First-principles data

With GFN1-xTB (tight binding), we obtain for In4Ga3AlN8 in #6 a unit cell volume of 238.0 Å³ and a number of formula units Z of 1.

Calculations on SrCaAg in #62 with r²SCAN yield a unit cell volume of 407.4 Å³ and a number of atoms in the cell of 12.

With r²SCAN+rVV10, we obtain for CsGaSb4Si2Se12 in I-42d a unit cell volume (80 atoms) of 2682 Å³.

With MACE-MPA-0 (machine-learned potential), we obtain for Sr2Ca2Mg2AsP3 in #8 a unit cell volume of 501.4 Å³ and a number of formula units Z of 2.

Calculations on MgCuZn in #74 with PBEsol yield a unit cell volume of 176.6 Å³, a number of formula units Z of 4 and a volume per atom of 14.72 Å³.

Calculations on LaBi3Te6 in R3m with r²SCAN+rVV10 yield a unit cell volume (hexagonal axes) of 1078 Å³ and a number of formula units Z of 3.

Calculations on CsO3Cl in #160 with PBE yield a unit cell volume (hexagonal axes, 15 atoms) of 323.3 Å³ and a volume per atom of 21.55 Å³.

With OFR2, we obtain for MgZn2O3 in #156 a unit cell volume of 141.6 Å³ and a number of atoms in the cell of 12.

Calculations on MoW2Co in #40 with MS1 yield a unit cell volume of 232.1 Å³, a number of formula units Z of 4 and a volume per atom of 14.51 Å³.

Calculations on Rb6O2Te in #225 with r²SCAN yield a unit cell volume (36 atoms) of 1387 Å³ and a volume per atom of 38.54 Å³.

With r²SCAN, we obtain for Ti3MnC2As2 in #156 a unit cell volume (Z = 1) of 102.2 Å³.

Calculations on TiMg2 in #191 with EAM (force field) yield a unit cell volume of 60.78 Å³, a number of atoms in the cell of 3 and a volume per atom of 20.26 Å³.